| Crystal | Space group | Functional | Result |
|---|---|---|---|
| potassium lithium gadolinium arsenide (KLi2GdAs2) | P-3m1 | r2SCAN meta-GGA | net spin moment 0.00 μB per atom |
| NaInS2 | P2/m | r2SCAN+rVV10 | ρ_calc 4.10 g/cm³; E_compound − E_competing phases 40 meV/atom; energy of cohesion 3.56 eV/atom |
| indium tantalum niobium sulfide (In2TaNb2S6) | R32 | r2SCAN+rVV10 | net spin moment 0.00 μB per atom |
| trirutile CoO6Ta2 | - | PBEsol+DMFT at 600 K | proportion of states on the magnetic ions at the poorer edge of the DMFT band gap, defined as 0 if the gap is absent or set by a broad band 7 %; mean long-time local moment on cobalt in dynamical mean-field theory 2.9 μ_B |
| silicon in the (001) face of germanium at +2.7 percent strain with the antimony chemical potential set to Δμ = −0.2 eV | - | VASP (PBE) | surface energy (E_surf) 0.405 J/m²; chemical potential Δμ at clearing -0.640 eV; distance to the nearest phase boundary 0.44 eV; energy change upon segregation ΔE_seg 0.0551 eV |
| ordered Sn0.5Ge0.5S | P4/mmm | DFT-LDA | polycrystalline shear modulus in the Voigt-Reuss-Hill approximation 41.62 GPa; polycrystalline Young's modulus (Hill) 103.3 GPa; second-order elastic constant C11 118.5 GPa; second-order elastic constant C12 69.61 GPa; second-order elastic constant C13 10.26 GPa; second-order elastic constant C33 181.4 GPa |
| sodium strontium copper arsenide (Na2SrCu2As2) | P6_3/mmc | r2SCAN meta-GGA | ρ_calc 4.68 g/cm³; E_compound − E_competing phases 69 meV/atom; energy of cohesion 3.10 eV/atom; DOS at the Fermi level 0.09 per eV per atom |
| lithium magnesium rhodium chloride (LiMgRhCl6) | R3 | r2SCAN meta-GGA | average volume per atom 22.2 Å3/atom |